First-principles data

Ba₃SrTaNbO₉ [P3m1, No. 156] / SevenNet-l3i5 (machine-learned potential) / cell volume V: 244.1 Å³ / number of atoms in the cell: 15 / volume per atom: 16.27 Å³
Ba2CaTi3O9 [Amm2] / GGA-PBE / unit cell volume (30 atoms): 387.9 Å³
CsSbSe₂ [P2₁/c, No. 14] / r²SCAN / volume of the unit cell (Z = 4): 590.2 Å³
HfIrNi₂Ge₂ [P4mm, No. 99] / r²SCAN / cell volume: 85.41 Å³ / number of atoms in the cell: 6 / volume per atom: 14.24 Å³